Q: What does mBEEF give for Zr<sub>2</sub>MoTe<sub>6</sub> in C2/m (remark: doubtful: it includes the strain energy of another functional's geometry)?
A: The formation energy is -0.60 eV/atom.

Q: What does DFT-r2SCAN give for Ti<sub>3</sub>Al<sub>7</sub>Si<sub>2</sub> in Immm?
A: The formation energy is -0.43 eV/atom.

Q: What does DFT-r2SCAN give for Na2Tl2IrO6 in C2/m?
A: The formation energy is -1.12 eV/atom.

Task: estimate the DFT-r2SCAN result for Ti<sub>2</sub>ZnAl in P4/mmm.
Answer: formation energy -0.36 eV/atom

Q: What does r2SCAN+U+rVV10 give for NiTeI<sub>2</sub> in P2<sub>1</sub>/m?
A: The formation energy is -0.07 eV/atom.

Task: estimate the DFT-r2SCAN result for tetragonal Fe<sub>3</sub>B in I-4.
Answer: formation energy -0.14 eV/atom

Q: What does DFT-r2SCAN give for Ta<sub>2</sub>Ni<sub>9</sub>Ga in P4/mmm?
A: The formation energy is -0.30 eV/atom.

Q: What does DFT-r2SCAN give for Au<sub>6</sub>Zn<sub>6</sub>Ga in P6/mmm?
A: The formation energy is -0.13 eV/atom.

Q: What does DFT-r2SCAN give for a random mixed crystal of Cu<sub>x</sub>Ag<sub>1−x</sub>GaSe<sub>2</sub> (x = 0.375) in I-42d?
A: The formation energy is -0.55 eV/atom.

Q: What does optB86b-vdW give for TlBr2 in Pnna?
A: The formation energy is -0.60 eV/atom.

Task: estimate the DFT (LDA) result for AgInSn in P4<sub>2</sub>/mmc.
Answer: formation energy 0.00 eV/atom

Q: What does DFT-r2SCAN give for Ba<sub>2</sub>In<sub>7</sub>Ge in P-4m2?
A: The formation energy is -0.47 eV/atom.